Simulation summary

## FePtNi4 (P2/m)
DFT (PBEsol) results
N(E) within ~0.4 eV of EF: 1.077 states/eV per atom
near-EF spin polarization: -56.27 %
highest phonon frequency at q = 0 for the cell used in the calculation: 282.1 1/cm
maximum site-projected spin moment: 2.952 Bohr magnetons

## CuNiO2 (C2/m)
SCAN+rVV10 results
computed bandgap: 0.00 eV
experiment: CuNiO2 (phase not stated): band gap 2.4 eV (sol-gel film, grain size 115 nm)